Computed values

Q: What does rev-vdW-DF2 give for W2Se3S (Cm, #8)?
A: The conventional cell volume is 481.6 Å³, the number of formula units Z is 4 and the volume per atom is 20.07 Å³.

Task: estimate the PBEsol result for HfSnO (P3m1, #156).
Answer: conventional cell volume 61.43 Å³ and number of formula units Z 1

Task: estimate the MS0 result for BaHSI (P6_3mc, #186).
Answer: conventional cell volume 275.6 Å³ and number of atoms in the cell 8

Q: What does r2SCAN give for LiAlSn2As4 (Pc, #7)?
A: The conventional cell volume is 410.9 Å³ and the number of formula units Z is 2.